compound, symmetry, method, shear modulus (Hill average) [GPa], Young's modulus (Hill average) [GPa], elastic constant C11 [GPa], elastic constant C12 [GPa], elastic constant C13 [GPa], elastic constant C33 [GPa]
Hg2Zn3S4Se, R3m, DFT-PBEsol, 23.07, 61.93, 91.21, 48.08, 47.14, 128.7